intermetallic ZrHfRu₂ in #123 | optB88-vdW | unit cell volume: 68.57 Å³ | number of formula units Z: 1 | volume per atom: 17.14 Å³
Mo₄CrB₁₄ (molybdenum chromium boride) in #166 | PBE | conventional cell volume (hexagonal axes, 57 atoms): 478.2 Å³ | volume per atom: 8.390 Å³